We ran PET-OMat-S (machine-learned potential) on orthorhombic In3GaP3Sb (Amm2) and found that its unit cell volume is 436.4 Å³, its number of formula units Z is 2 and its volume per atom is 27.27 Å³.